DFT results

At the r2SCANh level, AgSbO3 [Pn-3] shows a unit-cell volume (60 atoms) of 826.2 Å³ and a volume per atom of 13.77 Å³.